DFT results

With DFT (r2SCAN), we obtain for Hf3Co2Ge3 [Cmcm, orthorhombic] a cell volume V of 505.6 Å³, a number of atoms in the cell of 32 and a volume per atom of 15.80 Å³.
With DFT-PBEsol, we obtain for BaSrCdPBi [Cmc21] a cell volume V (Z = 4) of 629.1 Å³.
Calculations on BaNiTiO4 [P-1, triclinic] with r2SCAN+U yield a cell volume V of 348.0 Å³ and a number of atoms in the cell of 28.
Calculations on Zn3BiI3 [Pm, monoclinic] with DFT-PBEsol yield a cell volume V of 242.3 Å³ and a number of formula units Z of 1.
With AM05, we obtain for FeCo3 [Pm-3m, cubic] a cell volume V (Z = 1) of 42.25 Å³.
Calculations on Lu3NiGa2In3 [P-62m] with PET-OMat-S (machine-learned potential) yield a cell volume V (Z = 1) of 188.2 Å³.
Calculations on CdSeO4 [Pmn21, orthorhombic] with DFT (r2SCAN) yield a cell volume V (12 atoms) of 163.4 Å³.
Calculations on NbIrNiZn [I-4m2] with SevenNet-l3i5 (machine-learned potential) yield a cell volume V of 114.9 Å³ and a number of atoms in the cell of 8.
Calculations on Sn4GeTe5 [I4, tetragonal] with PET-OMAD-S (machine-learned potential) yield a cell volume V of 600.3 Å³ and a number of formula units Z of 2.
With DFT (r2SCAN), we obtain for Ni3RhSb8 [P2/m, monoclinic] a cell volume V of 257.9 Å³ and a number of formula units Z of 1.
Calculations on Mg2FeIrO6 [P21/c, monoclinic] with PBE+U yield a cell volume V (20 atoms) of 206.6 Å³ and a volume per atom of 10.33 Å³.
With TPSS, we obtain for HgMg3S2Se2 [P3m1] a cell volume V of 206.7 Å³, a number of formula units Z of 1 and a volume per atom of 25.84 Å³.
Calculations on BaRuAsF [P4/nmm, tetragonal] with PET-MAD-S 1.6 (machine-learned potential) yield a cell volume V (Z = 2) of 165.0 Å³.
Calculations on ordered Hf0.5Zr0.5N [Pmmn, orthorhombic] with PET-OMat-S (machine-learned potential) yield a cell volume V of 95.51 Å³ and a number of atoms in the cell of 8.
With r2SCAN+D4, we obtain for TiO(C2O4) [Imm2] a cell volume V (Z = 2) of 205.6 Å³.
Calculations on NaTlSe3 [Cm, monoclinic] with DFT (r2SCAN) (remark: doubtful: it relaxed to a cell whose proportions differ from the given one's by over 8%) yield a cell volume V (Z = 2) of 290.5 Å³.
Calculations on Ta4RhAl [I422, tetragonal] with DFT-PBEsol yield a cell volume V (12 atoms) of 200.8 Å³.
Calculations on InGaBN3 [Imm2, orthorhombic] with DFT-PBEsol yield a cell volume V of 125.1 Å³, a number of atoms in the cell of 12 and a volume per atom of 10.43 Å³.
Calculations on B4P2AsSb [P-4m2, tetragonal] with TPSS yield a cell volume V of 109.9 Å³ and a number of formula units Z of 1.
Calculations on Al4PAsSb2 [Amm2, orthorhombic] with DFT-PBEsol yield a cell volume V of 404.4 Å³, a number of formula units Z of 2 and a volume per atom of 25.28 Å³.
Calculations on Ag7Sn [Fm-3m] with r2SCAN+rVV10 yield a cell volume V (32 atoms) of 563.5 Å³.
With DFT (r2SCAN), we obtain for Ta3VOs4Ir4Zn4 [P-43m, cubic] a cell volume V (16 atoms) of 231.7 Å³.
Calculations on Cu2Lu2STe3 [C2, monoclinic] with hybrid DFT (HSE06) yield a cell volume V of 405.4 Å³ and a number of formula units Z of 2.
With r2SCAN+D3(BJ), we obtain for Zr3Ti2S10 [C2/m] a cell volume V (30 atoms) of 640.4 Å³ and a volume per atom of 21.35 Å³.